Computed values

We ran r2SCAN on δ-tungsten carbide (+1.5% isotropic strain within the (10-10) plane) and found that its lowest optical phonon at the zone centre (negative if imaginary) is 524.7 cm⁻¹.
In the lab, unstrained BaF2 (Fm-3m) shows a thermal conductivity of 11.7 W/(m K). When frankdicksonite (barium fluoride) (+3% uniaxial deformation along [110]) is calculated with PBEsol, the lowest optical phonon at the zone centre (negative if imaginary) is 165.4 cm⁻¹, the mean lattice thermal conductivity at 300 K is 4.938 W/(m K) and the mean lattice thermal conductivity at 300 K with a single isotope of each element is 4.947 W/(m K).
We ran PBEsol on PbTiS3 in P4mm and found that its lowest optical phonon at the zone centre (negative if imaginary) is 29.95 cm⁻¹.
We ran PBEsol on otavite (cadmium carbonate) (-0.75% uniaxial deformation along [0001]) and found that its lowest optical phonon at the zone centre (negative if imaginary) is 85.36 cm⁻¹, its mean lattice thermal conductivity at 300 K is 4.044 W/(m K), its lattice thermal conductivity along the c axis at 300 K is 3.854 W/(m K) and its mean lattice thermal conductivity at 300 K with a single isotope of each element is 4.082 W/(m K).
When ScInN2 in P4/mmm, No. 123 is calculated with PBEsol, the lowest optical phonon at the zone centre (negative if imaginary) is 149.7 cm⁻¹.
We ran PET-OMAD-S (machine-learned potential) on L12 ScGa3 in Pm-3m (-0.75% biaxial strain in the (111) plane) and found that its lowest optical phonon at the zone centre (negative if imaginary) is 122.5 cm⁻¹.
When MgZnSe2 in P63mc, No. 186 is calculated with PBEsol, the lowest optical phonon at the zone centre (negative if imaginary) is 33.95 cm⁻¹, the mean electronic relative permittivity is 5.990, the mean lattice thermal conductivity at 300 K is 10.05 W/(m K), the lattice thermal conductivity across the c axis at 300 K is 10.83 W/(m K), the lattice thermal conductivity along the c axis at 300 K is 8.483 W/(m K) and the mean lattice thermal conductivity at 300 K with a single isotope of each element is 10.54 W/(m K).
When TaWVRu in F-43m, No. 216 is calculated with PBEsol, the lowest optical phonon at the zone centre (negative if imaginary) is 163.4 cm⁻¹, the electron-phonon coupling constant λ is 0.266 and the electrons' mean free path at 300 K is 13.68 nm.
When TiAgGa2 in I-4m2, No. 119 is calculated with r2SCAN, the lowest optical phonon at the zone centre (negative if imaginary) is 94.49 cm⁻¹.